DFT results

rock-salt LiBr by HSE06 => unit cell volume 164.6 Å³, number of atoms in the cell 8, volume per atom 20.58 Å³
Fe<sub>5</sub>Co<sub>4</sub>Pt (P4/mmm, No. 123) by EAM (force field) (remark: doubtful: it relaxed to a cell whose proportions differ from the given one's by over 8%) => cell volume V 114.8 Å³, number of atoms in the cell 10, volume per atom 11.48 Å³